Computed values

We ran DFT (r2SCAN) on Ti4SiC2 (#63) and found that its formation energy per atom is -0.78 eV atom⁻¹.
We ran DFT (r2SCAN) on WC-type VN and found that its net magnetization is 0.00 Bohr magnetons per atom.
We ran r2SCAN+rVV10 on AuAsAt (#2) and found that its formation energy per atom is 0.00 eV atom⁻¹.
We ran DFT (r2SCAN) on ScMgTi2N (#123) and found that its N(E_F) is 0.43 per eV per atom.
When CuBS2(110) (I-42d) grown on XeF3(10-1) (P21/c) is calculated with r2SCAN+rVV10, the work of separation W_sep is 1.14 J/m², the shortest distance across the interface is 1.36 Å and the interface dipole is -1.16 eV.
We ran DFT (r2SCAN) on Ti2Cu2AuZn2 (R-3m) and found that its N(E_F) is 0.33 per eV per atom.
When BaMnSnS4 (Fdd2) is calculated with r2SCAN+rVV10, the single-crystal elastic constant C44 is 13.7 GPa, the single-crystal elastic constant C55 is 20.5 GPa and the single-crystal elastic constant C66 is 15.5 GPa.
When ordered W0.75Mo0.25Te0.5Se0.5S (#156) is calculated with r2SCAN+rVV10, the R(450 nm) is 43 %, the R(550 nm) is 40 %, the R(633 nm) is 40 % and the R(650 nm) is 40 %.
When V2Mo (#12) is calculated with DFT (r2SCAN), the unscreened free-carrier plasma energy ħω_p is 6.71 eV, the minimum unscreened plasma energy over polarizations is 5.94 eV, the lowest plasmon energy ħω_pl is 11.08 eV, the −ε′/ε″ (633 nm) is 0.05, the α_s (opaque sample) is 34 % and the VLT (10 nm film) is 15 %.
We ran DFT (r2SCAN) on La3PO3 (#12) and found that its NN La–O separation is 2.31 Å and its NN La–P separation is 3.11 Å.
When Fr2MoCuI6 (Fm-3m) (at 1 GPa) is calculated with BEEF-vdW (remark: not the ground state), the maximum local spin moment is 2.524 μ_B.
When YMn6Sn6 (#191) is calculated with DFT (r2SCAN), the plasma frequency ω_p is 3.73 eV, the Fermi velocity v_F (rms) is 4.09 ×10⁵ m/s, the resistivity–mean free path product (ρλ) is 17.3 ×10⁻¹⁶ Ω m², the minimum plasma frequency is 3.30 eV, the maximum plasma frequency is 3.93 eV and the resistivity–mean free path product along the best axis is 15.0 ×10⁻¹⁶ Ω m².
We ran SevenNet-0 (machine-learned potential) on LaWO4 (#15) ((010) in-plane biaxial strain of +1%) and found that its V/N is 14.3 Å³/atom.
We ran r2SCAN+U+rVV10 on NiMo2Cl8 (C2/m) and found that its density ρ is 3.51 g/cm^3 and its energy relative to the most stable decomposition products is 102 meV per atom.
When NbOBr2 (C2) is calculated with r2SCAN+rVV10, the B_0 is 33 GPa.
We ran hybrid DFT (HSE06) on P-4m2 Ga2AsP(001) [zincblende (100)] on I-42d ZnSnP2(100), fit 4 (remark: not checked against measurements) and found that its VBO (Ga2AsP relative to ZnSnP2) is 0.12 eV and its CBO (Ga2AsP relative to ZnSnP2) is 0.17 eV.
We ran DFT (r2SCAN) on NbO2F (#9) (absolute temperature 300 K) and found that its lattice thermal conductivity is 3.3 W/m-K, its lattice contribution to thermal conductivity in the isotopically pure limit is 3.3 W/m-K, its κ_ph with boundary scattering for 100 nm grains is 3.1 W/m-K, its lattice thermal diffusivity is 1.5 mm²/s, its isochoric heat capacity per unit volume is 2.20 MJ/(m³ K) and its anharmonic phonon linewidth as a percentage of phonon frequency (weighted by heat capacity) is 4.6.
We ran DFT (r2SCAN) on Ca3CuIn3Sn2 (P-62m) and found that its number of electrons in occupied 3d states per Cu atom is 9.7, its normalized first moment of the occupied Cu 3d projected density of states about E_F is -3.01 eV, its number of electrons in occupied 5s states per In atom is 1.3, its normalized first moment of the occupied In 5s projected density of states about E_F is -5.59 eV, its number of electrons in occupied 5p states per In atom is 2.5 and its normalized first moment of the occupied In 5p projected density of states about E_F is -2.85 eV.
When Br on O's site in amorphous Si2N2O (mean over sites) is calculated with hybrid DFT (HSE06) (remark: this method failed its lab check in oxides; a learned potential made the glass), the transition level ε(+1/0) measured from the VBM is 2.71 eV, the transition level ε(+1/0) measured down from the CBM is 1.98 eV, the transition level ε(0/-1) measured from the VBM is 2.33 eV, the transition level ε(0/-1) measured down from the CBM is 2.35 eV, the transition level ε(+1/-1) measured from the VBM is 2.52 eV and the transition level ε(+1/-1) measured down from the CBM is 2.16 eV.
When GdRu2Ge2 (I4/mmm) is calculated with DFT (r2SCAN), the volume-normalized absorption cross section of a small nanosphere in water (400–700 nm) is 16 μm²/μm³ and the volume-normalized absorption cross section of a small nanosphere in water (700–1350 nm) is 7.6 μm²/μm³.
We ran DFT (r2SCAN) on InWO (P-1) and found that its V/N is 18.0 Å³/atom.
We ran DFT (r2SCAN) on NiPd5Au2 (#55) and found that its N(E_F) is 0.63 per eV per atom.
When La2GaSi2 (#71) is calculated with DFT (r2SCAN), the zz component of the La electric-field-gradient tensor in its principal axis system is 8.99 ×10²¹ V/m², the asymmetry parameter of the electric field gradient at La is 0.43, the absolute value of the nuclear quadrupole coupling constant of lanthanum is 44.8 MHz, the highest-frequency La NQR line is 9.41 MHz, the zz component of the Ga electric-field-gradient tensor in its principal axis system is -8.42 ×10²¹ V/m² and the asymmetry parameter of the electric field gradient at Ga is 0.02.
When manganese on the yttrium site in Y₂C₃N₆ (C2/m, no. 12) (x_Mn = 25%) is calculated with DFT (r2SCAN), the calculated largest energy gap near the Fermi level is 1.319 eV and the calculated HOMO-LUMO energy gap ΔE_HL is 0.000 eV.